According to perturbation theory (r²SCAN), HfSe2 (space group P-3m1) has an ion-clamped dielectric constant passed to AMSET of 9.5.

At the perturbation theory (r²SCAN) level, Ag2CdSiTe3S (space group Cm) shows an ion-clamped dielectric constant passed to AMSET of 8.4.

At the perturbation theory (r²SCAN) level, Be1 Cd1 Te2 (space group I-42d) shows an ion-clamped dielectric constant passed to AMSET of 7.4.

According to perturbation theory (r²SCAN), KGaAs4 (space group Pnma) (temperature: 900, bands: hse06, carriers: holes, doping: 19) has an ion-clamped dielectric constant passed to AMSET of 9.3.

According to perturbation theory (r²SCAN), Pt1 S2 (space group P-3m1) has an ion-clamped dielectric constant passed to AMSET of 14.9.